DFT results

| Compound | Space group | System | Method | Remark | Result |
|---|---|---|---|---|---|
| Ba2BiCoO6 | I4/mmm | O(1s) photoemission peak | r²SCAN+U | - | binding energy from the valence band top 527.85 eV |
| ZnGe(PO4)2 | C2/m | at 300 kelvin | DFT (r2SCAN) | - | lattice thermal conductivity in 100 nm grains 3.2 W/(m K); isochoric heat capacity 2.47 MJ/(m³ K) |
| film of fcc Ni(100) on monoclinic YTaO4(11-1) | - | - | r²SCAN+rVV10 | this method failed a lab check: work of separation | work of separation 1.41 J/m² |
| ScMgGaSn | Pmmm | - | DFT (r2SCAN) | - | bulk modulus 67 GPa |
| BaLaMgTaN4 | P21/c | - | DD-r²SCANH with spin-orbit coupling | - | excess of the least direct gap over the band gap by DD-r2SCANH 0.00 eV |
| Be2RuH6 | Fm-3m | - | hybrid DFT (HSE06) | - | mean electron effective mass 0.70 electron masses |
| MnCuAu14 | Amm2 | - | DFT (r2SCAN) | - | net magnetic moment 0.0 μB per atom |
| Cu3SbSe4 | I-42m | at 300 K | DFT (r2SCAN) | - | median free path (heat carriers) 73 nm; median speed (heat carriers) 2.0 km/s; median lifetime (heat carriers) 38 ps |
| LaY3S6 | P2_1/m | - | DFT (r2SCAN) | - | mean on site force constant (La) 112 N/m; mean on site force constant (Y) 134 N/m; mean on site force constant (S) 104 N/m |
| AgSb(PO4)2 | P-3 | - | DFT (r2SCAN) | has imaginary modes | most imaginary phonon frequency -44 cm-1; highest phonon frequency 1266 cm-1 |
| ZnBeGe2N4 | I-4 | free holes | r²SCAN + spin-orbit coupling | - | Seebeck coefficient at 900 K (doping 1e+18 per cm³) 792 μV/K; Seebeck coefficient at 900 K (doping 1e+19 per cm³) 594 μV/K; Seebeck coefficient at 900 K (doping 1e+20 per cm³) 398 μV/K; Seebeck coefficient at 900 K (doping 1e+21 per cm³) 215 μV/K |
| ScGa2Cu3O6 | C2/m | - | PBEsol0 | doubtful: it includes the strain energy of another functional's geometry | energy of mixing from ScCuO2 and GaCuO2 in the R-3m structure 26.29 meV/atom |
| NaLuO2 | P6_3/mmc | uniaxial strain ε = +1% along [1-100] | DFT (r2SCAN) | - | static dielectric constant 14 |
| MgFe(SeO4)2 | I-4m2 | - | r²SCAN+U | - | formation energy -1.3 eV per atom |
| La2BiTe | I4_1/amd | - | r²SCAN+SOC | - | formation energy -1.6 eV per atom |
| La3RuSn2 | Pnma | - | DFT (r2SCAN) | - | states at the Fermi level 0.69 per eV per atom |
| ZnZr2N | R3m | - | PET-OMat-S (machine-learned potential) | - | lowest optical phonon at the zone centre (negative if imaginary) 103.4 cm⁻¹ |
| CuAu(101) coating on B-terminated HfB2(0001) (aluminium diboride structure) | - | - | r²SCAN+rVV10 | - | work of separation 3.22 J/m²; work of adhesion (at most twice the metal's surface energy) 2.81 J/m²; contact angle 0 degrees; spacing 1.98 Å |
| TiTe | Pnma | - | r²SCAN + spin-orbit coupling | - | orbital moments (spins along a, Ti) -0.020 μB |
| Am4OBr6 | P6_3mc | - | r²SCAN+rVV10 | - | magnetisation 1.08 T |
| Sc2Pd3Pt | R-3m | - | DFT (r2SCAN) | - | lowest optical phonon at the zone centre (negative if imaginary) -71.32 cm⁻¹ |
| Cs2MgCdBr6 | R-3m | - | r²SCAN+rVV10 | - | calculated least direct gap 3.07 eV |
| Nb2Mo3 | I4/mmm | - | SevenNet-0 (machine-learned potential) | without LO-TO splitting | highest zone-center phonon frequency 206 cm⁻¹ |
| Zr4InGaC2 | P-6m2 | - | DFT (r2SCAN) | - | elastic constant (C11) 273 GPa; elastic constant (C12) 69.5 GPa; elastic constant (C13) 66.7 GPa; elastic constant (C33) 235 GPa; elastic constant (C44) 82.6 GPa |